Calculated properties

formula & space group & functional & ω$_p$ [eV] & root-mean-square Fermi velocity [×10⁵ m/s] & figure of merit ρ$_{0λ}$ [×10⁻¹⁶ Ω m²] & ħω_p,min [eV] & maximum plasma energy ħω_p [eV] & ρλ along the most favorable axis [×10⁻¹⁶ Ω m²] \\
\hline
B$_3$BaF$_{12}$ & P6$_3$/m, hexagonal & r2SCAN meta-GGA & 0.18 & 0.14 & 226 & 0.14 & 0.25 & 124 \\
AlPd$_2$Sr$_2$ & C2/c, monoclinic & r2SCAN meta-GGA & 2.52 & 4.93 & 40.8 & 1.98 & 3.32 & 25.2 \\
Mg$_2$SnSrZn & I4mm, tetragonal & r2SCAN meta-GGA & 4.29 & 7.48 & 20.5 & 4.27 & 4.34 & 19.5 \\
Ba$_5$Br$_5$Ga & C2/m, monoclinic & r²SCAN+rVV10 & 0.84 & 2.33 & 171 & 0.80 & 0.88 & 160 \\
Au$_8$PdSn$_2$ & Immm, orthorhombic & r2SCAN meta-GGA & 5.60 & 8.18 & 13.3 & 4.96 & 5.94 & 12.0 \\
AuBi$_4$Rh$_3$Sr$_2$ & P-4m2, tetragonal & r²SCAN+rVV10 & 3.84 & 4.94 & 17.4 & 2.07 & 4.47 & 13.1 \\
Ga$_8$Ir$_3$Yb$_3$ & Immm, orthorhombic & r2SCAN meta-GGA & 2.94 & 2.60 & 18.7 & 2.26 & 3.38 & 14.3 \\
AgAu$_3$Ba & Cmcm, orthorhombic & r2SCAN meta-GGA & 3.26 & 8.06 & 39.2 & 1.88 & 3.82 & 29.2 \\
Mn$_2$S$_3$ & C2/m, monoclinic & r2SCAN meta-GGA & 2.32 & 3.87 & 38.2 & 1.84 & 2.64 & 30.5 \\
MgCrRh6 & P4/mmm & r2SCAN meta-GGA & 4.42 & 3.25 & 9.41 & 3.79 & 4.71 & 8.48 \\
Ag$_5$Cl$_{12}$In$_2$ & C2/m, monoclinic & r²SCAN+rVV10 & 1.34 & 4.32 & 118 & 0.03 & 2.32 & 39.5 \\
Ag$_2$Au$_8$Sn & C2/m, monoclinic & r2SCAN meta-GGA & 6.23 & 9.99 & 13.4 & 5.70 & 6.61 & 11.9 \\